Simulation summary

At the HSEsol level, BiTiNbO6 (space group Pna2_1) shows a volume of the unit cell of 430.2 Å³ and a number of atoms in the cell of 36.
At the DFT (r2SCAN) level, MnPd3Cd2 (space group P2/m) shows a unit-cell volume of 97.62 Å³ and a number of formula units Z of 1.
At the MACE-MPA-0 (machine-learned potential) level, Fe2Co3Ni (space group P3m1) shows a cell volume V of 68.21 Å³ and a number of formula units Z of 1.
According to DFT (r2SCAN), Ce2BiN2 (space group I4/mmm) has a unit-cell volume (Z = 2) of 216.6 Å³.
According to DFT (r2SCAN), La3BiO2 (space group I4/mmm) has a unit cell volume of 287.4 Å³, a number of formula units Z of 2 and a volume per atom of 23.95 Å³.
According to DFT (r2SCAN), CaIn2Se4 (space group Fd-3m) has a volume of the conventional unit cell of 1599 Å³, a number of atoms in the cell of 56 and a volume per atom of 28.55 Å³.
At the DFT (r2SCAN) level, SrCa4Ag5 (space group P4/mmm) shows a cell volume of 259.6 Å³ and a number of formula units Z of 1.
According to DFT (PBE), VCoSi (space group Pnma) has a unit-cell volume (Z = 4) of 144.4 Å³ and a volume per atom of 12.04 Å³.
According to r2SCAN+rVV10, TlInBr2 (space group R-3m) has a cell volume V (hexagonal axes, 12 atoms) of 426.8 Å³ and a volume per atom of 35.57 Å³.
According to PET-OMAD-S (machine-learned potential), GaAlN2 (space group Pmmn) has a cell volume of 70.85 Å³, a number of atoms in the cell of 8 and a volume per atom of 8.856 Å³.
According to DFT (r2SCAN), Tc8Rh (space group I4/mmm) has a unit-cell volume (Z = 2) of 255.4 Å³.
According to HSEsol, FrCsRhF5 (space group Pmmm) has a cell volume (8 atoms) of 174.9 Å³.
According to DFT (r2SCAN), Zr6C5N (space group C2/m) has a conventional cell volume (24 atoms) of 309.8 Å³.
At the DFT (PBEsol) level, EuTl2 (space group P6_3/mmc) shows a volume of the unit cell (6 atoms) of 171.0 Å³.
At the DFT (r2SCAN) level, MnCo5Ga6 (space group Immm) shows a unit-cell volume (Z = 2) of 289.2 Å³.
At the hybrid DFT (HSE06) level, rhombohedral perovskite lanthanum aluminum oxide shows a volume of the unit cell (hexagonal axes, 30 atoms) of 325.2 Å³ and a volume per atom of 10.84 Å³.
According to DFT (r2SCAN), ThFe2 (space group P63/mmc) has a unit cell volume (12 atoms) of 212.2 Å³ and a volume per atom of 17.68 Å³.
At the DFT (r2SCAN) level, MnCo3Al4 (space group P4/mmm) shows a unit cell volume of 94.88 Å³, a number of formula units Z of 1 and a volume per atom of 11.86 Å³.
According to MACE-MPA-0 (machine-learned potential), GdRhGa (space group P-62m) has a volume of the conventional unit cell (Z = 3) of 176.6 Å³.
At the DFT (LDA) level, selenium monosulfide (SeS) (space group P4/mmm) shows a cell volume V (Z = 1) of 37.42 Å³.
According to DFT (PBE), HfTiSi4 (space group Amm2) has a unit cell volume of 185.6 Å³ and a number of formula units Z of 2.
At the MACE-MPA-0 (machine-learned potential) level, Sr2Zn2GeSn (space group P-6m2) shows a cell volume of 161.5 Å³ and a number of atoms in the cell of 6.
According to SevenNet-0 (machine-learned potential), Au2Nb2SeS5 (space group Cm) has a unit cell volume of 379.7 Å³, a number of atoms in the cell of 20 and a volume per atom of 18.99 Å³.
At the DFT (PBE) level, ScZrCo2In (space group Cmmm) shows a unit cell volume (Z = 4) of 342.6 Å³ and a volume per atom of 17.13 Å³.